Computed values

Crystal, Space group, Theory, Remark, Result
B2 TiCu, -, GGA-PBEsol, -, unit-cell volume 27.97 Å³; number of atoms in the cell 2; volume per atom 13.99 Å³
RbCu3SSe, "P3m1, trigonal", mBEEF, -, unit cell volume 163.6 Å³; number of atoms in the cell 6
CsClO4, Pnma, r²SCAN, -, volume of the unit cell 464.9 Å³; number of formula units Z 4
NbWSi2C4, "P3m1, trigonal", BLYP, -, unit cell volume (Z = 1) 100.3 Å³
Hf2N, "I41/amd, tetragonal", r²SCAN, -, volume of the unit cell 186.5 Å³; number of formula units Z 4
Sn3SiO8, "P2/m, monoclinic", rigid-ion Morse (force field), -, unit cell volume 132.3 Å³; number of atoms in the cell 12; volume per atom 11.02 Å³
CdP2O6, "P-31m, trigonal", SCAN+rVV10, -, unit cell volume 86.70 Å³; number of atoms in the cell 9; volume per atom 9.634 Å³
Cs5Pd7Sc5Te19, "P3m1, trigonal", r2SCAN+rVV10, -, unit cell volume (36 atoms) 1062 Å³; volume per atom 29.51 Å³
Ta17Se3S4, P4mm, r2SCAN+rVV10, -, volume of the conventional unit cell (Z = 1) 424.8 Å³; volume per atom 17.70 Å³
KPbBiBr6, "P-31c, trigonal", r2SCAN+rVV10, -, unit cell volume (18 atoms) 673.6 Å³
KCN, Pmmn, MS2, -, unit cell volume (Z = 2) 135.8 Å³; volume per atom 22.64 Å³
Ag4SnP10, "R3m, rhombohedral", r²SCAN, -, "volume of the conventional unit cell (hexagonal axes, Z = 3) 909.9 Å³"
MnFe2Al3, Pmmm, r²SCAN, -, unit cell volume (Z = 1) 78.90 Å³; volume per atom 13.15 Å³
CoNiSi4, "R-3m, rhombohedral", GFN1-xTB (tight binding), -, "cell volume V (hexagonal axes, 18 atoms) 255.3 Å³"
TiNiGe2, "Pmn21, orthorhombic", GGA-PBEsol, -, unit-cell volume 114.3 Å³; number of formula units Z 2; volume per atom 14.29 Å³
LaRhSn2, "Cmcm, orthorhombic", r²SCAN, -, unit cell volume (Z = 8) 778.9 Å³; volume per atom 24.34 Å³
NbPt5P, "P4/mmm, tetragonal", GGA-PBEsol, -, cell volume (7 atoms) 107.2 Å³; volume per atom 15.32 Å³
GaScO3, R3c, GGA-PBE, -, unit-cell volume (hexagonal axes) 330.6 Å³; number of formula units Z 6
MgPd2Zn3, "P6/mmm, hexagonal", r2SCAN+rVV10, -, volume of the conventional unit cell (6 atoms) 95.04 Å³
NbMoC2, P-62m, GGA-PBEsol, -, volume of the unit cell 128.6 Å³; number of atoms in the cell 12; volume per atom 10.72 Å³
Ti2Zn2C, "R-3m, rhombohedral", r²SCAN, -, "unit cell volume (hexagonal axes, 15 atoms) 209.8 Å³"
TlCuHfSe3, Cmcm, GGA-PBEsol, -, conventional cell volume 543.5 Å³; number of formula units Z 4; volume per atom 22.65 Å³
Li12BiSb3, "Pm-3m, cubic", LDA, -, volume of the unit cell 267.8 Å³; number of atoms in the cell 16
BaCu3Zn, "P21/m, monoclinic", r²SCAN, -, unit-cell volume 214.7 Å³; number of atoms in the cell 10; volume per atom 21.47 Å³
Ca2Ir6Pt3B6, P6/mmm, r²SCAN, -, unit cell volume (Z = 1) 240.0 Å³
Li2Hg3S4, "C2/m, monoclinic", r2SCAN+rVV10, -, unit cell volume 373.1 Å³; number of atoms in the cell 18
BTe, "Fmm2, orthorhombic", SevenNet-0+D3(BJ) (machine-learned potential), doubtful: it relaxed to a cell whose proportions differ from the given one's by over 8%, volume of the unit cell (Z = 8) 307.6 Å³
RbB3O5, "Cc, monoclinic", r²SCAN, -, volume of the unit cell 443.5 Å³; number of atoms in the cell 36; volume per atom 12.32 Å³
Cs2MgSi, "Cmcm, orthorhombic", r²SCAN, -, cell volume (16 atoms) 678.5 Å³
GaCr4Se8, Imm2, GGA-PBE, -, cell volume V 570.4 Å³; number of formula units Z 2
CaLa2Bi2, "I4/mmm, tetragonal", r2SCAN+rVV10, -, conventional cell volume 692.6 Å³; number of atoms in the cell 20
Ba3GeO5, "P-43m, cubic", MS1, -, unit-cell volume 173.9 Å³; number of atoms in the cell 9; volume per atom 19.33 Å³